Computed values

## monoclinic CdHfRe2Fe2 (Pm, no. 6)
AM05 results
remark: doubtful: it includes the strain energy of another functional's geometry
heat of formation: -0.01 eV/atom